Computed values

1. ordered In0.25Ga0.75Sb (space group Cm): HISS volume of the conventional unit cell 476.3 Å³, number of atoms in the cell 16
2. BaPdPb3 (space group Fmm2): r2SCAN conventional cell volume (Z = 4) 601.3 Å³
3. K2LuTlI6 (space group R3): PET-OMAD-S (machine-learned potential) unit-cell volume (hexagonal axes, 30 atoms) 1331 Å³
4. Li2WSiN4 (space group I-4): r2SCAN volume of the conventional unit cell (16 atoms) 182.2 Å³, volume per atom 11.39 Å³
5. MgSnO3 (space group Pnma): r2SCAN0+SOC conventional cell volume 214.2 Å³, number of formula units Z 4
6. Zn2Sn3O8 (space group C2/m): PBEsol cell volume 323.2 Å³, number of atoms in the cell 26
7. GeBi3SbS7 (space group P3m1): rev-vdW-DF2 unit cell volume 296.0 Å³, number of atoms in the cell 12
8. Heusler Co2FeGe (space group Fm-3m): r2SCAN0 volume of the unit cell (16 atoms) 184.8 Å³